DFT results

Zn2MgSe3 (Cc, no. 9), F incorporated on the Se sublattice, crystallographic site 4a located at 0.37, 0.41, 0.12 by r²SCAN with HSE06 band edges → E_ZPL (hole capture, initial charge -1) 1.70 eV, Franck–Condon relaxation energy on hole trapping by the -1 charge state 0.77 eV, average phonon energy for hole capture in charge state -1 19 meV, Huang–Rhys factor S (lower bound, hole capture, q = -1) 40.5, classical hole capture barrier (q = -1) 0.28 eV, peak photon energy emitted if hole capture by the -1 charge state is radiative 0.93 eV
RuC4O4 (Ibam, no. 72), C-site vacancy, Wyckoff position 8j (0.26, 0.94, 0) by r²SCAN+rVV10 with HSE06 band edges → zero-phonon line energy E_ZPL for capture of an electron by the defect with charge 0 1.94 eV, reorganization energy for electron capture by the q = 0 defect 1.31 eV
Pb3Li14Rb2O14 (Immm, no. 71), Pb-on-Li antisite defect, crystallographic site 16o, (x, y, z) = (0.23, 0.34, 0.13) by r²SCAN with HSE06 band edges (remark: further charges may be stable) → zero-phonon line energy E_ZPL for capture of an electron by the defect with charge +3 2.05 eV, reorganization energy for electron capture by the q = +3 defect 1.06 eV, mean phonon energy of the q → q − 1 electron-capture transition with q = +3 43 meV, lower limit on the Huang–Rhys factor for electron capture by a center of charge +3 24.5, classical barrier for nonradiative electron capture in the +3 charge state 0.23 eV, PL peak position for radiative electron capture by the +3 charge state 0.99 eV
ThK2SeS2 (C2/m, no. 12), Pr incorporated on the Th sublattice by r²SCAN+rVV10 with HSE06 band edges → zero-phonon line energy E_ZPL for capture of an electron by the defect with charge 0 2.76 eV, reorganization energy for electron capture by the q = 0 defect 0.86 eV, mean phonon energy of the q → q − 1 electron-capture transition with q = 0 17 meV, lower limit on the Huang–Rhys factor for electron capture by a center of charge 0 50.2, classical barrier for nonradiative electron capture in the 0 charge state 1.04 eV, PL peak position for radiative electron capture by the 0 charge state 1.90 eV
ZnC2O4 (P21/c, no. 14), N incorporated on the O sublattice, Wyckoff 4e, x = 0.2, y = 0.2, z = 0.82 by r²SCAN with HSE06 band edges (remark: further charges may be stable) → zero-phonon line energy E_ZPL for capture of an electron by the defect with charge 0 3.34 eV, reorganization energy for electron capture by the q = 0 defect 1.11 eV, mean phonon energy of the q → q − 1 electron-capture transition with q = 0 75 meV, lower limit on the Huang–Rhys factor for electron capture by a center of charge 0 14.8, classical barrier for nonradiative electron capture in the 0 charge state 1.11 eV, PL peak position for radiative electron capture by the 0 charge state 2.23 eV
Ca2SrO3 (P-3m1, no. 164), Sr-site vacancy by r²SCAN with HSE06 band edges → zero-phonon line energy E_ZPL for capture of an electron by the defect with charge -1 3.75 eV, reorganization energy for electron capture by the q = -1 defect 0.93 eV, mean phonon energy of the q → q − 1 electron-capture transition with q = -1 45 meV, lower limit on the Huang–Rhys factor for electron capture by a center of charge -1 20.5, classical barrier for nonradiative electron capture in the -1 charge state 2.14 eV, PL peak position for radiative electron capture by the -1 charge state 2.82 eV
AlAg2BS4 (I-4, no. 82), Ni incorporated on the Al sublattice by r²SCAN with HSE06 band edges → zero-phonon line energy E_ZPL for capture of an electron by the defect with charge 0 2.07 eV, reorganization energy for electron capture by the q = 0 defect 0.21 eV, mean phonon energy of the q → q − 1 electron-capture transition with q = 0 45 meV, lower limit on the Huang–Rhys factor for electron capture by a center of charge 0 4.6, classical barrier for nonradiative electron capture in the 0 charge state 4.22 eV, PL peak position for radiative electron capture by the 0 charge state 1.87 eV
InGaN2 (I-42d), C on N's site by r²SCAN with HSE06 band edges → E_ZPL (hole capture, initial charge -1) 0.98 eV, Franck–Condon relaxation energy on hole trapping by the -1 charge state 0.24 eV, average phonon energy for hole capture in charge state -1 43 meV, Huang–Rhys factor S (lower bound, hole capture, q = -1) 5.6, classical hole capture barrier (q = -1) 0.57 eV, peak photon energy emitted if hole capture by the -1 charge state is radiative 0.74 eV
Zn2CaSb2 (P-3m1, no. 164), Sb-site vacancy by r²SCAN+rVV10 with HSE06 band edges (remark: further charges may be stable) → E_ZPL (hole capture, initial charge -2) 0.31 eV, Franck–Condon relaxation energy on hole trapping by the -2 charge state 0.19 eV
BS2 (P21/c, no. 14), B-site vacancy, Wyckoff 4e, x = 0.02, y = 0.13, z = 0.25 by r²SCAN+rVV10 with HSE06 band edges → zero-phonon line energy E_ZPL for capture of an electron by the defect with charge 0 1.84 eV, reorganization energy for electron capture by the q = 0 defect 0.47 eV, mean phonon energy of the q → q − 1 electron-capture transition with q = 0 36 meV, lower limit on the Huang–Rhys factor for electron capture by a center of charge 0 13.2, classical barrier for nonradiative electron capture in the 0 charge state 1.01 eV, PL peak position for radiative electron capture by the 0 charge state 1.38 eV
Sn7TiO16 (Immm, no. 71), Sn-site vacancy, Wyckoff position 4i (0, 0, 0.25) by r²SCAN with HSE06 band edges → E_ZPL (hole capture, initial charge -1) 1.80 eV
Mg3TeO6 (R3, no. 146), Mg-site vacancy, crystallographic site 3a located at 0, 0, 0.49 by r²SCAN with HSE06 band edges → zero-phonon line energy E_ZPL for capture of an electron by the defect with charge -1 2.54 eV, reorganization energy for electron capture by the q = -1 defect 1.25 eV, mean phonon energy of the q → q − 1 electron-capture transition with q = -1 62 meV, lower limit on the Huang–Rhys factor for electron capture by a center of charge -1 20.1, classical barrier for nonradiative electron capture in the -1 charge state 0.33 eV, PL peak position for radiative electron capture by the -1 charge state 1.29 eV
Ti2La2O7 (P21, no. 4), H interstitial by DD-RSH-CAM → E_ZPL (hole capture, initial charge 0) 4.38 eV, Franck–Condon relaxation energy on hole trapping by the 0 charge state 1.24 eV, average phonon energy for hole capture in charge state 0 87 meV, Huang–Rhys factor S (lower bound, hole capture, q = 0) 14.2, peak photon energy emitted if hole capture by the 0 charge state is radiative 3.14 eV
Mg2SnGeP4 (I-4), Sb on Sn's site by r²SCAN with HSE06 band edges → E_ZPL (hole capture, initial charge 0) 1.57 eV, Franck–Condon relaxation energy on hole trapping by the 0 charge state 0.30 eV, average phonon energy for hole capture in charge state 0 31 meV, Huang–Rhys factor S (lower bound, hole capture, q = 0) 9.6, classical hole capture barrier (q = 0) 1.37 eV, peak photon energy emitted if hole capture by the 0 charge state is radiative 1.28 eV
ordered Mg0.5Zn0.5Se0.5S0.5 (P3m1, no. 156), vanadium incorporated on the Mg sublattice by r²SCAN with HSE06 band edges → E_ZPL (hole capture, initial charge 0) 1.91 eV, Franck–Condon relaxation energy on hole trapping by the 0 charge state 0.55 eV, average phonon energy for hole capture in charge state 0 28 meV, Huang–Rhys factor S (lower bound, hole capture, q = 0) 19.7, classical hole capture barrier (q = 0) 0.85 eV, peak photon energy emitted if hole capture by the 0 charge state is radiative 1.36 eV
alpha-Al2O3 (R-3c), La on Al's site by DFT-HSE06 → zero-phonon line energy E_ZPL for capture of an electron by the defect with charge +1 7.36 eV, reorganization energy for electron capture by the q = +1 defect 1.54 eV, mean phonon energy of the q → q − 1 electron-capture transition with q = +1 89 meV, lower limit on the Huang–Rhys factor for electron capture by a center of charge +1 17.3, classical barrier for nonradiative electron capture in the +1 charge state 5.50 eV, PL peak position for radiative electron capture by the +1 charge state 5.82 eV